Computed values

Pd6Au2Zn (C2/m); DFT-r2SCAN; volume: 15 Å³/atom
quartz-type BPO4; DFT-HSE06; calculated band gap: 9.3 eV
Ta4Co5As5 (I-4), O on As's site, site 2c at 0 0.5 0.25; r²SCAN with HSE06 band edges; unpaired electrons (charge +1): 0.00; unpaired electrons (charge 0): 1; unpaired electrons (charge -1): 0.00; unpaired electrons (charge -2): 1
NaO3 (Imm2); DFT-r2SCAN; vibrational free energy (50 K): 64 meV/atom; vibrational free energy (100 K): 61 meV/atom; vibrational free energy (200 K): 47 meV/atom; vibrational free energy (298 K): 25 meV/atom; vibrational free energy (600 K): -81 meV/atom; vibrational free energy (1000 K): -276 meV/atom
Rb5AgO2S (#123); r²SCAN+rVV10 shifted to the HSE06 gap; refractive index at long wavelengths: 1.77; electronic permittivity: 3.12; refractive index at 589 nm: 1.84; birefringence at long wavelengths: 0.067; birefringence at 589 nm: 0.088; onset of direct absorption at 1 per μm: 3.15 eV
SiC (#12), uniaxial strain ∥ [100]: -3.6%; DFT-HSE06; lowest optical phonon at the zone centre (negative if imaginary): 224.3 cm⁻¹
ZrPtGe (#216); DFT-r2SCAN (remark: signs depend on the cell's orientation); ions' part of the Pockels coefficient (r41): -0.69 pm/V
Bi3(TeO6)(BO3) (#173), 300 K; DFT-r2SCAN; median free path (heat carriers): 38 nm; median speed (heat carriers): 2.0 km/s; median lifetime (heat carriers): 15 ps
Rb2Pt(OH)6 (#148); DFT-HSE06; calculated band gap: 4.3 eV
SrCu2O2 (#141), Cu vacancy; r²SCAN with HSE06 band edges (remark: further charges may be stable); transition level above valence band (0/-1): 0.48 eV; transition level below conduction band (0/-1): 2.71 eV
KAcCuO3 (#12); r²SCAN+U; volume: 16 Å³/atom
Nb2VO3 (#123); r²SCAN+U; bulk modulus: 237 GPa
MgFe3(P2O7)2 (#14); r²SCAN+U; electron density of states mass: 22 m_e; effective density of conduction states at 300 K: 2.6e+21 per cm³; distance to the next conduction band of its spin: 0.00 eV; distance to the conduction bottom of the other spin: 0.47 eV; hole density of states mass: 20 m_e; effective density of valence states at 300 K: 2.3e+21 per cm³
Fm-3m NaCl(110) on Pmc21 ScAlN2(110) [wurtzite (10-10)]; r²SCAN+rVV10; work of separation: 0.690 J/m²; shortest distance across: 2.39 Å; interface dipole: -0.907 eV
Fe2Se3S (Pm); DFT-r2SCAN; rms displacement at 298 K (Fe, a): 0.054 Å; rms displacement at 298 K (Fe, b): 0.057 Å; rms displacement at 298 K (Fe, c): 0.054 Å; rms displacement at 298 K (Se, a): 0.058 Å; rms displacement at 298 K (Se, b): 0.059 Å; rms displacement at 298 K (Se, c): 0.056 Å
Pd3Cu4Au (P4/mmm); DFT-r2SCAN; resistivity times mean free path along worst axis: 14.4 ×10⁻¹⁶ Ω m²
TlCaSeCl (#160); r²SCAN+rVV10; distance to the next valence band: 0.25 eV
Hf3NbC4 (Pm-3m), dilute Cu solute; DFT-r2SCAN; heat of solution of Cu: 2.75 eV; heat of solution of Cu at saturation: 2.75 eV; change of volume by one atom of Cu: 9.1 Å³; excess of the heat at saturation over that from the element: 0.00 eV
HoNiGa4 (#63); DFT-r2SCAN (remark: metallic, and in good metals electrons carry most of the heat); bulk over shear modulus: 1.88; longitudinal sound speed: 4.54 km/s; transverse sound speed: 2.53 km/s; mean sound speed: 2.82 km/s; Debye temperature: 329 K; minimum lattice thermal conductivity: 0.82 W/(m K)
Pt(111)/Zr2InN(0001) interface; r²SCAN+rVV10; work of separation: 6.19 J/m²; shortest distance across: 2.53 Å; contact potential: 1.19 eV
Na2LiPdF6 (#14); DFT-r2SCAN; electron density of states mass: 17 m_e; effective density of conduction states at 300 K: 1.8e+21 per cm³; distance to the next conduction band of its spin: 0.00 eV; distance to the conduction bottom of the other spin: 0.47 eV; hole mass: 9.2 m_e; hole density of states mass: 5.3 m_e
BaSrHgSn (#216); DFT-PBEsol; volume: 34 Å³/atom
GaTaO4 (#12), 300 K; DFT-r2SCAN; frequency below which heat is carried (50%): 56 cm-1; frequency below which heat is carried (90%): 194 cm-1
Cu14InGa (#123); DFT-r2SCAN; resistivity times mean free path along worst axis: 8.80 ×10⁻¹⁶ Ω m²